When chalcopyrite CdSiAs2 (I-42d) is calculated with the RPA on formation and cohesion (on r2SCAN's orbitals), the formation energy by the RPA is -0.16 eV per atom. Measurements on CdSiAs2 (I-42d) find a formation enthalpy of -74.5 kJ/mol.
When Si(CN2)2 (Pn-3m) is calculated with the RPA on formation and cohesion (on r2SCAN's orbitals), the formation energy by the RPA is -0.03 eV per atom and the cohesive energy by the RPA is 5.43 eV per atom.